First-principles data

Compound	Symmetry	System	Theory	Remark	Result
non-crystalline In2O3/WO3-doped SnO2 (17 mol% In2O3 and 7 mol% WO3)	-	-	r²SCAN+rVV10	a learned potential made the glass	Cahill-Pohl minimum thermal conductivity at 300 K 0.91 W/(m K); Cahill-Pohl minimum thermal conductivity at high temperature 1.0 W/(m K); longitudinal speed of sound 5.02 km/s; transverse speed of sound 2.50 km/s
BaGaPO	P3m1, #156	-	DFT-r2SCAN	-	theoretical least direct gap slope with log volume -5.29 eV; hydrostatic bulk modulus 66.2 GPa
NiMn2O6	P42/mnm	-	r²SCAN+U	-	theoretical band gap 0.1 eV
TiZnSb	P4/nmm, #129	-	DFT-r2SCAN	-	plasma frequency 2.80 eV; rms Fermi velocity 3.81 ×10⁵ m/s; resistivity times mean free path 25.3 ×10⁻¹⁶ Ω m²; lowest plasma frequency 2.54 eV; highest plasma frequency 2.93 eV; resistivity times mean free path along best axis 23.4 ×10⁻¹⁶ Ω m²
Li2ScAlO4	R-3m	-	LDA+U	-	mean electron effective mass 0.55 m_e
C4H14F2N2O10P2U2	P-1, #2	-	r²SCAN+rVV10	-	field gradient Vzz (N) -2.16 ×10²¹ V/m²; field gradient's asymmetry (N) 0.73; quadrupole coupling size (N) 1.07 MHz; highest NQR line (N) 0.997 MHz; field gradient Vzz (U) 101 ×10²¹ V/m²; field gradient's asymmetry (U) 0.08
CoMn(PO4)2	P2_1/m, #11	-	r²SCAN+U	-	volume 11 Å³/atom
Mg3CuIn	C2/m, #12	-	DFT-r2SCAN	-	wavelength (dip in reflectance) 720 nm; reflectance (dip in reflectance) 63 %
Sr2MnScO6	Fm-3m, #225	-	r²SCAN+U	-	magnetisation 0.38 T; spin polarisation at Fermi level -99 %
Ca2(O2)F2	C2/m	-	DFT-r2SCAN	-	energy above hull 27 meV/atom; cohesive energy 5.11 eV/atom; density 3.23 g/cm³
hexagonal plutonium(III) hydride	P6_3/mmc, #194	-	DFT-r2SCAN	-	mean Bader basin volume (Pu) 19.1 Å³; mean Bader basin volume (H) 7.3 Å³
PtSeTe/WSSe heterobilayer	-	-	r²SCAN+rVV10 with HSE06 band edges	-	electron barrier from the lower sheet into the upper -0.391 eV
NaTl2PaBr8	P2/m, #10	-	DFT-HSE06	-	theoretical band gap 2.0 eV
Cd2Mg2SSe3	P3m1, #156	-	DFT-PBEsol	-	formation energy -0.9 eV/atom
LaCoNiSi2	I-4m2, #119	-	DFT-r2SCAN	-	field gradient Vzz (La) -2.96 ×10²¹ V/m²; field gradient's asymmetry (La) 0.00; quadrupole coupling size (La) 14.8 MHz; highest NQR line (La) 3.16 MHz; field gradient Vzz (Co) -3.50 ×10²¹ V/m²; field gradient's asymmetry (Co) 0.00
MgTi11O20	Cm, #8	-	r²SCAN+U	-	energy above hull 0.0 meV/atom; density 3.84 g/cm³
Ni2V2O7	P21/c	-	r²SCAN+DMFT at 600 K, paramagnetic	-	largest instantaneous local moment along one axis by DMFT 1.89 μB; paramagnet's largest lasting local moment along one axis by DMFT 1.83 μB; gap of the paramagnet by DMFT 3.1 eV
beta-magnesium diphosphate	C2/m, #12	N atom occupying an O lattice site, 2c (0, 0, 0.5)	r²SCAN with HSE06 band edges	further charges may be stable	zero phonon line (electron capture at charge 0) 4.97 eV; relaxation energy (electron capture at charge 0) 1.49 eV; mean phonon energy (electron capture at charge 0) 96 meV; lower bound on the Huang Rhys factor (electron capture at charge 0) 15.6; classical barrier to nonradiative capture (electron capture at charge 0) 2.02 eV; emission peak if radiative (electron capture at charge 0) 3.48 eV
La2CoAgC	P4/mmm, #123	-	r²SCAN + spin-orbit coupling	-	orbital moments (spins along c, Co) 0.066 μB; orbital moments (spins along a, Co) 0.049 μB
SnTe	Pnma	-	r²SCAN+rVV10 shifted to the HSE06 gap	-	theoretical onset above band gap 0.69 eV; onset of direct absorption at 10 per μm 1.49 eV; direct absorption at 589 nm 49 per μm; efficiency of an ideal solar cell 0.5 μm thick by direct absorption 8.0 %
YCuS2	P2_12_12_1, #19	-	DFT-r2SCAN	-	mean phonon frequency (Y) 144 cm-1; mean phonon frequency (Cu) 95 cm-1; mean phonon frequency (S) 240 cm-1
Y2AuZn	Pm, #6	-	DFT-PBEsol	-	Poisson's ratio (Hill average) 0.345; longitudinal speed of sound in a polycrystal 3.666 km/s; transverse speed of sound in a polycrystal 1.785 km/s; elastic Debye temperature 211.0 K
L10 CoPt	-	(101) face, CoPt termination above CoPt	DFT-r2SCAN	-	work function 5.1 eV
Sc2MgHfAs4	P2/m, #10	-	DFT-r2SCAN	-	shear modulus 58.5 GPa; Young's modulus 145 GPa; Poisson ratio 0.24; density 6.02 g/cm³; hydrostatic bulk modulus 91.8 GPa; universal anisotropy index 0.30